Simulation summary

cubic ZnIn₂S₄ (Fd3̄m) by r2SCAN => Fröhlich α for holes 1.8, electron polaron coupling constant α 0.56
β-Zr₂N₂S by r2SCAN => Fröhlich α for holes 0.71, electron polaron coupling constant α 0.68